{"compound": "Sc2Ir5GeSi2", "space_group": "P4/mbm, No. 127", "method": "r²SCAN", "interband ε_2 at 0.5 eV": 43, "interband ε_2 at 0.75 eV": 21, "interband ε_2 at 1 eV": 15, "interband ε_2 at 1.25 eV": 13, "interband ε_2 at 1.5 eV": 13, "interband ε_2 at 2 eV": 14}
{"compound": "Y8NTe3S3", "space_group": "R-3m, No. 166", "method": "r2SCAN+rVV10", "zz component of the N electric-field-gradient tensor in its principal axis system [×10²¹ V/m²]": -0.23, "EFG asymmetry parameter η at the N site": 0.00, "N quadrupolar coupling magnitude [MHz]": 0.115, "highest zero-field quadrupole resonance frequency of the N nuclei [MHz]": 0.087, "zz component of the Te electric-field-gradient tensor in its principal axis system [×10²¹ V/m²]": 8.10, "EFG asymmetry parameter η at the Te site": 0.40}
{"compound": "Fr4CmO4", "space_group": "C2/m, No. 12", "method": "r2SCAN+rVV10 shifted to the HSE06 gap", "static refractive index n(0)": 2.07, "ion-clamped dielectric constant": 4.29, "optical constant n at 589 nm": 2.14, "double refraction at long wavelengths": 0.299, "birefringence at a wavelength of 589 nm": 0.430, "threshold energy for direct absorption of 1 per micrometer [eV]": 1.93}
{"compound": "Cs2ZrBr5Cl", "space_group": "I4mm, No. 107", "method": "r2SCAN+rVV10", "energy above hull (E_hull) [meV/atom]": 2, "E_coh [eV per atom]": 3.81, "calculated density [g/cc]": 4.27}
{"compound": "Ti2Sn", "space_group": "P63/mmc, No. 194", "system": "+3% uniaxial strain along [11-20], other dimensions held", "method": "GGA-PBEsol", "calculated energy gap [eV]": 0.00}
{"compound": "LaMnCrO6", "space_group": "P-31c, No. 163", "method": "r2SCAN+U", "atomic volume [Å^3/atom]": 12.2}
{"compound": "Ba2LaBiO6", "space_group": "C2/m", "system": "Bi vacancy", "method": "r2SCAN with HSE06 band edges", "full width at half maximum of the emission band at 300 K for hole capture at charge -1 [eV]": 0.52}
{"compound": "CuVMoI6", "space_group": "Fdd2, No. 43", "method": "r2SCAN+U+rVV10", "maximum atomic magnetic moment μ_max [Bohr magnetons]": 2.61, "J_s [T]": 0.00, "energy of the lowest non-ferromagnetic order relative to the ferromagnetic state [meV per magnetic atom]": -61}
{"compound": "BaCrSe2F", "space_group": "P21/m, No. 11", "method": "r²SCAN", "average on-site force constant of Ba [N/m]": 81, "average on-site force constant of Cr [N/m]": 176, "average on-site force constant of Se [N/m]": 98, "average on-site force constant of F [N/m]": 95}
{"compound": "CaYPd5Ge2", "space_group": "P4/mmm, No. 123", "method": "r²SCAN", "reflectance at 450 nm [%]": 47, "reflectance at 550 nm [%]": 58, "reflectance at 633 nm [%]": 66, "reflectance at 650 nm [%]": 67}
{"compound": "triclinic Na4P4O12·4H2O", "method": "r2SCAN+SOC", "spin-splitting energy ΔE (VB) [meV]": 0.00, "spin-splitting coefficient α_VB [eV Å]": 0.00, "spin splitting Δ_CB [meV]": 0.00, "linear spin-splitting coefficient of the conduction band [eV Å]": 0.00}
{"compound": "HgIn2SnBr4", "space_group": "C2/m, No. 12", "method": "r²SCAN", "non-SOC r2SCAN band gap [eV]": 1.10}
{"compound": "Na10EuSn12", "space_group": "I-43m, No. 217", "method": "r2SCAN+U", "antiferromagnetic ordering temperature [K]": 1.9, "magnetic transition temperature (MFA) [K]": 2.5, "total magnon bandwidth W_mag [meV]": 0.19}
{"compound": "NaCl-type holmium monoselenide", "method": "r²SCAN", "stiffness matrix element C11 [GPa]": 224, "stiffness matrix element C12 [GPa]": 23.9, "stiffness matrix element C44 [GPa]": 14.8}
{"compound": "orthorhombic iron disulphide", "system": "F incorporated on the S sublattice (F_S), in the growth that favours it most", "method": "r2SCAN with HSE06 band edges", "E_form (E_F at midgap) [eV]": 2.03}
{"compound": "In4Al2NP5", "space_group": "Pm", "method": "MACE-MPA-0 (machine-learned potential)", "remark": "without LO-TO splitting", "highest optical phonon frequency at Γ [cm⁻¹]": 452}
{"compound": "BaSnS3", "space_group": "Pnma, No. 62", "system": "native S interstitial (S_i), in the growth that favours it most", "method": "r2SCAN+rVV10 with HSE06 band edges", "E_form (E_F at midgap) [eV]": 1.57}
{"compound": "Pd12Au3In", "space_group": "P4/mmm", "method": "r²SCAN", "magnitude of the Pd spin magnetic moment with spin-orbit coupling [Bohr magnetons]": 0.07, "net spin magnetic moment including spin–orbit interaction [μB per formula unit]": 0.81}
{"compound": "Zn2Sn2Sb3As", "space_group": "C2, No. 5", "method": "r2SCAN+rVV10", "atomic volume [Å^3/atom]": 29.4}
{"compound": "Sr2Al2TiGeO6(BO3)2", "space_group": "P-3, No. 147", "method": "r²SCAN", "B_0 [GPa]": 120}
{"compound": "CaLa3Ru", "space_group": "Pm-3m", "method": "r²SCAN", "Ca 3d partial density of states at the Fermi level per eV per Ca atom": 0.36, "La 5d partial density of states at the Fermi level per eV per La atom": 0.90, "La 4f partial density of states at the Fermi level per eV per La atom": 0.072, "Ru 4d partial density of states at the Fermi level per eV per Ru atom": 0.13}
{"compound": "Sn3GeO8", "space_group": "Immm", "system": "(011) surface, ending in 2 O over 2 Sn, from the bulk band edges", "method": "r²SCAN", "VBM depth below vacuum [eV]": 8.39}
{"compound": "Rh2PdSi2", "space_group": "P4/mbm, No. 127", "system": "neutral C at an interstitial site (C_i), 30-atom cell, from the pure elements", "method": "HSE", "remark": "doubtful: it includes the strain energy of another functional's geometry", "formation energy [eV]": 3.48}
{"compound": "BaAuAl2", "space_group": "Cmcm, No. 63", "method": "r²SCAN", "Ba 5d partial density of states at the Fermi level per eV per Ba atom": 0.56, "Au 5d partial density of states at the Fermi level per eV per Au atom": 0.079, "Al 3p partial density of states at the Fermi level per eV per Al atom": 0.39}
{"compound": "C14H10ClP", "space_group": "P21, No. 4", "method": "r2SCAN+rVV10", "minimum C–H interatomic distance [Å]": 1.08, "nearest-neighbour C–C distance [Å]": 1.38, "minimum C–P interatomic distance [Å]": 1.89, "minimum P–Cl interatomic distance [Å]": 2.10}
{"compound": "BaMn2V2O8", "space_group": "R-3", "method": "r2SCAN+U", "stiffness matrix element C11 [GPa]": 159, "stiffness matrix element C12 [GPa]": 71.4, "stiffness matrix element C13 [GPa]": 46.8, "stiffness matrix element C33 [GPa]": 71.6, "stiffness matrix element C44 [GPa]": 42.7, "stiffness matrix element C14 [GPa]": -6.8}
{"compound": "Nb6IrPt", "space_group": "Pm-3, No. 200", "method": "r²SCAN", "CIE L*": 85, "a* (CIELAB colour)": -1, "CIE b*": 0.00, "C* value in CIELAB color space": 1}
{"compound": "ZnIn2As2Te", "space_group": "Pmn21, No. 31", "method": "r²SCAN", "calculated energy gap [eV]": 0.51}
{"compound": "Cu2InGaO4", "space_group": "P-3m1, No. 164", "method": "r²SCAN", "static relative permittivity": 9.6}
{"compound": "Rb2KTl3F6", "space_group": "C2/m, No. 12", "method": "r²SCAN", "zz component of the Rb electric-field-gradient tensor in its principal axis system [×10²¹ V/m²]": -1.44, "EFG asymmetry parameter η at the Rb site": 0.82, "Rb quadrupolar coupling magnitude [MHz]": 4.66, "highest zero-field quadrupole resonance frequency of the Rb nuclei [MHz]": 2.57, "zz component of the K electric-field-gradient tensor in its principal axis system [×10²¹ V/m²]": -1.56, "EFG asymmetry parameter η at the K site": 0.34}
{"compound": "Mn2P3O10", "space_group": "P21/m, No. 11", "method": "r2SCAN+U shifted to the HSE06 gap", "index of refraction for b-polarized light (589 nm)": 1.25, "index of refraction at 589 nm for light polarized 19° from the c-axis": 1.68, "refractive index for 589 nm light polarised at an angle of 29° to the a-axis": 2.00}
{"compound": "BaCuF6", "space_group": "R-3m, No. 166", "method": "r²SCAN", "minimum Cu–F interatomic distance [Å]": 1.81, "minimum Ba–F interatomic distance [Å]": 2.90}